Simulation summary

At the r2SCAN+rVV10 level, ScTl2LiCl6 [No. 225] shows a conventional cell volume of 977.2 Å³ and a number of formula units Z of 4. At the r2SCAN0 level, BiLaNa2S4 [No. 10] shows a conventional cell volume of 196.2 Å³ and a number of formula units Z of 1. According to DFT (r2SCAN), GaLi4Ge [No. 38] has a conventional cell volume of 179.4 Å³, a number of formula units Z of 2 and a volume per atom of 14.95 Å³. At the r2SCAN+rVV10 level, ordered BaHf0.5Zr0.5Se3 [No. 225] shows a conventional cell volume of 1137 Å³, a number of atoms in the cell of 40 and a volume per atom of 28.43 Å³. At the PW91 level, zinc-blende AlAs [F-43m] shows a conventional cell volume of 188.0 Å³ and a number of atoms in the cell of 8. At the DFT (PBEsol) level, monoclinic WO3 [No. 14] shows a conventional cell volume of 437.7 Å³ and a number of atoms in the cell of 32. According to DFT (LDA), YScS3 [No. 161] has a conventional cell volume (hexagonal axes, 30 atoms) of 655.0 Å³ and a volume per atom of 21.83 Å³. According to DFT (r2SCAN), AlCu3Se4 [No. 121] has a conventional cell volume of 335.4 Å³, a number of formula units Z of 2 and a volume per atom of 20.96 Å³. According to r2SCAN+rVV10, SnY3Se2 [No. 15] has a conventional cell volume of 620.9 Å³, a number of formula units Z of 4 and a volume per atom of 25.87 Å³. At the PBEsol0 level, ordered Hg0.5Zn0.5Se0.5Te0.5 [No. 156] shows a conventional cell volume of 224.2 Å³, a number of atoms in the cell of 8 and a volume per atom of 28.03 Å³. According to DFT (r2SCAN), W3SnO9 [No. 191] has a conventional cell volume (Z = 1) of 179.8 Å³ and a volume per atom of 13.83 Å³. At the r2SCAN+D3(BJ)-ATM level, Al3CuSc2 [No. 156] shows a conventional cell volume (Z = 1) of 104.1 Å³ and a volume per atom of 17.36 Å³. At the DFT (r2SCAN) level, Si2CN4 [No. 36] shows a conventional cell volume (28 atoms) of 370.7 Å³ and a volume per atom of 13.24 Å³. At the r2SCAN+D4+SOC level, ThLi2K2S4 [No. 12] shows a conventional cell volume (18 atoms) of 432.4 Å³. At the r2SCAN+rVV10 level, MnZr6Te2 [No. 189] shows a conventional cell volume of 192.7 Å³ and a number of formula units Z of 1. At the DFT (r2SCAN) level, Ca3Si4B12 [No. 65] shows a conventional cell volume (38 atoms) of 483.7 Å³. At the MACE-MPA-0 (machine-learned potential) level, Al2Co3Nb [No. 123] shows a conventional cell volume (6 atoms) of 75.53 Å³ and a volume per atom of 12.59 Å³. At the r2SCAN+rVV10 level, MgBe2WN4 [I-42m] shows a conventional cell volume of 162.4 Å³, a number of atoms in the cell of 16 and a volume per atom of 10.15 Å³. At the SevenNet-0 (machine-learned potential) level, Ag3Cu2Mg3 [No. 189] shows a conventional cell volume of 137.8 Å³ and a number of atoms in the cell of 8. At the r2SCAN+rVV10 level, YBiO4 [C2/c] shows a conventional cell volume of 313.2 Å³ and a number of formula units Z of 4. At the DFT (r2SCAN) level, InYF4 [No. 15] shows a conventional cell volume (24 atoms) of 442.2 Å³. According to SevenNet-0 (machine-learned potential), BaRbAs [No. 189] has a conventional cell volume of 350.1 Å³ and a number of atoms in the cell of 9. At the RPBE level, CsAsF6 [R-3] shows a conventional cell volume (hexagonal axes, Z = 3) of 497.3 Å³. At the MACE-MPA-0 (machine-learned potential) level, BaSiSe3 [No. 12] shows a conventional cell volume of 615.1 Å³ and a number of formula units Z of 4.